First-principles data

When holes in orthorhombic SnAl2O4 (Ama2) is calculated with r²SCAN + SOC, the S (900 K, doping 1e+18 cm⁻³) is 821 uV/K, the S (900 K, doping 1e+19 cm⁻³) is 622 uV/K, the S (900 K, doping 1e+20 cm⁻³) is 424 uV/K and the S (900 K, doping 1e+21 cm⁻³) is 227 uV/K.

When electrons in orthorhombic NbO5P (Pna2_1) is calculated with HSE06 + SOC, the S (900 K, doping 1e+18 cm⁻³) is -736 uV/K, the S (900 K, doping 1e+19 cm⁻³) is -538 uV/K, the S (900 K, doping 1e+20 cm⁻³) is -338 uV/K and the S (900 K, doping 1e+21 cm⁻³) is -130 uV/K.

When electrons in orthorhombic ZrCaO3 is calculated with r²SCAN + SOC, the S (900 K, doping 1e+18 cm⁻³) is -740 uV/K, the S (900 K, doping 1e+19 cm⁻³) is -543 uV/K, the S (900 K, doping 1e+20 cm⁻³) is -350 uV/K and the S (900 K, doping 1e+21 cm⁻³) is -181 uV/K.

We ran HSE06 + SOC on electrons in hexagonal InScO3 (P6_3/mmc) and found that its S (900 K, doping 1e+18 cm⁻³) is -492 uV/K, its S (900 K, doping 1e+19 cm⁻³) is -297 uV/K and its S (900 K, doping 1e+20 cm⁻³) is -125 uV/K.

We ran HSE06 + SOC on electrons in monoclinic Zn2CdSe3 (Cc) and found that its S (900 K, doping 1e+18 cm⁻³) is -378 uV/K, its S (900 K, doping 1e+19 cm⁻³) is -192 uV/K and its S (900 K, doping 1e+20 cm⁻³) is -65 uV/K.

We ran HSE06 + SOC on electrons in orthorhombic Bi2Sr2O5 (Pnma) and found that its S (900 K, doping 1e+18 cm⁻³) is -717 uV/K, its S (900 K, doping 1e+19 cm⁻³) is -518 uV/K, its S (900 K, doping 1e+20 cm⁻³) is -321 uV/K and its S (900 K, doping 1e+21 cm⁻³) is -131 uV/K.

We ran HSE06 + SOC on holes in monoclinic AgInO5Se (C2/c) and found that its S (900 K, doping 1e+18 cm⁻³) is 796 uV/K, its S (900 K, doping 1e+19 cm⁻³) is 597 uV/K, its S (900 K, doping 1e+20 cm⁻³) is 400 uV/K and its S (900 K, doping 1e+21 cm⁻³) is 208 uV/K.

We ran HSE06 + SOC on holes in monoclinic Mg2BaSi2O7 (C2/c) (remark: The holes are so heavy that they may hop rather than move in bands, which the calculation assumes) and found that its S (900 K, doping 1e+18 cm⁻³) is 836 uV/K, its S (900 K, doping 1e+19 cm⁻³) is 638 uV/K, its S (900 K, doping 1e+20 cm⁻³) is 439 uV/K and its S (900 K, doping 1e+21 cm⁻³) is 243 uV/K.

We ran HSE06 + SOC on electrons in monoclinic Na2K4TeO6 (P2_1/c) and found that its S (900 K, doping 1e+18 cm⁻³) is -532 uV/K, its S (900 K, doping 1e+19 cm⁻³) is -336 uV/K and its S (900 K, doping 1e+20 cm⁻³) is -155 uV/K.

When electrons in rhombohedral SnPbTe2 (R3m) is calculated with r²SCAN + SOC (remark: The undoped crystal's own electrons and holes change the coefficient by 10 μV/K or more up to 10¹⁹ per cm³ at 300 K, up to 10²⁰ at 600 K and up to 10²⁰ at 900 K, and the second set's often at heavier doping and lower temperature too. Those values hang on the gap, and on giving electrons and holes the same relaxation time. r2SCAN usually makes a gap too narrow. HSE06 gives these bands a gap of 0.16 eV), the S (900 K, doping 1e+18 cm⁻³) is -49 uV/K, the S (900 K, doping 1e+19 cm⁻³) is -62 uV/K, the S (900 K, doping 1e+20 cm⁻³) is -144 uV/K and the S (900 K, doping 1e+21 cm⁻³) is -84 uV/K.

When electrons in skutterudite Fe4CeP12 is calculated with r²SCAN + SOC (remark: The undoped crystal's own electrons and holes change the coefficient by 10 μV/K or more up to 10¹⁸ per cm³ at 300 K, up to 10²⁰ at 600 K and up to 10²¹ at 900 K, and the second set's often at heavier doping and lower temperature too. Those values, of which some even have their sign reversed, hang on the gap, and on giving electrons and holes the same relaxation time. r2SCAN usually makes a gap too narrow; The electrons are so heavy that they may hop rather than move in bands, which the calculation assumes), the S (900 K, doping 1e+18 cm⁻³) is 310 uV/K, the S (900 K, doping 1e+19 cm⁻³) is 315 uV/K, the S (900 K, doping 1e+20 cm⁻³) is 346 uV/K and the S (900 K, doping 1e+21 cm⁻³) is -32 uV/K.

When holes in rock-salt LuBi (Fm-3m) is calculated with HSE06 + SOC, the S (900 K, doping 1e+18 cm⁻³) is -19 uV/K, the S (900 K, doping 1e+19 cm⁻³) is -19 uV/K, the S (900 K, doping 1e+20 cm⁻³) is -18 uV/K and the S (900 K, doping 1e+21 cm⁻³) is -2 uV/K.